First-principles data

tetragonal Ta2Ir2InSb in I-42d / DFT-r2SCAN / lattice vibrational free energy at 50 K: 28 meV/atom / lattice vibrational free energy at 100 K: 24 meV/atom / lattice vibrational free energy at 200 K: 4 meV/atom / lattice vibrational free energy at 298 K: -27 meV/atom / lattice vibrational free energy at 600 K: -165 meV/atom / lattice vibrational free energy at 1000 K: -409 meV/atom
rhombohedral NiTe in R-3m / r2SCAN+rVV10 / lattice vibrational free energy at 50 K: 28 meV/atom / lattice vibrational free energy at 100 K: 23 meV/atom / lattice vibrational free energy at 200 K: 1 meV/atom / lattice vibrational free energy at 298 K: -32 meV/atom / lattice vibrational free energy at 600 K: -175 meV/atom / lattice vibrational free energy at 1000 K: -425 meV/atom
monoclinic FeAs3O9 in Cc / r2SCAN+U / lattice vibrational free energy at 50 K: 77 meV/atom / lattice vibrational free energy at 100 K: 75 meV/atom / lattice vibrational free energy at 200 K: 66 meV/atom / lattice vibrational free energy at 298 K: 49 meV/atom / lattice vibrational free energy at 600 K: -35 meV/atom / lattice vibrational free energy at 1000 K: -200 meV/atom
monoclinic YNbO4 in P2/c / DFT-r2SCAN / lattice vibrational free energy at 50 K: 69 meV/atom / lattice vibrational free energy at 100 K: 68 meV/atom / lattice vibrational free energy at 200 K: 60 meV/atom / lattice vibrational free energy at 298 K: 44 meV/atom / lattice vibrational free energy at 600 K: -38 meV/atom / lattice vibrational free energy at 1000 K: -202 meV/atom